NO2Ti6 (P-31m), (0001) facet by r2SCAN meta-GGA -> work function 4.13 eV
VNiPd intermetallic (C2/m) by r2SCAN meta-GGA -> elastic constant (C46) 0.2 GPa